Ba2In7Al in C222 by r²SCAN → a 6.983 Å, cell length b 6.993 Å, lattice parameter c 12.05 Å
Ni₃Cu₂O₅ in C2/m, No. 12 by r²SCAN+U → crystallographic density D_x 6.72 g/cm3, energy relative to competing phases 19 meV per atom
HgZnSe2 in P-4m2, B substituting for Zn, 1 in 8 by r²SCAN → a 4.115 Å, lattice parameter c 6.038 Å, average distance from the dopant site to its 4 nearest neighbors 2.120 Å, ΔV_atom/V_atom -1.376 %
VAl₄O₇ in Cmcm, No. 63 by r²SCAN+U → max. atomic-sphere spin moment m_s 2.27 μ_B
Ag₂BaTe₂ in Pnma, No. 62 by r²SCAN+rVV10 → distance to the convex hull 0.0 meV per atom, E_coh 3.63 eV per atom, crystallographic density D_x 6.81 g/cm3, spin-orbit-corrected formation energy per atom -0.910 eV per atom
Cu3NbTe3Se in R3m by r²SCAN and r²SCAN+rVV10 (remark: signs depend on the cell's orientation) → linear electrooptic coefficient r22 (ionic term) 0.28 pm/V, linear electrooptic coefficient r33 (ionic term) -0.42 pm/V, linear electrooptic coefficient r51 (ionic term) 0.03 pm/V, linear electrooptic coefficient r13 (ionic term) 0.28 pm/V
chalcopyrite zinc silicon phosphide, Tm_Zn defect by r²SCAN with HSE06 band edges (remark: further charges may be stable; 4f levels left out) → charge-state transition level (+1/0) referenced to the VBM 1.89 eV, charge-state transition level (+1/0) under the CBM 0.10 eV
Hg₃SeTe₂ in Cm, No. 8, Cm order by Stillinger-Weber (force field) → V/N 31.8 Å³/atom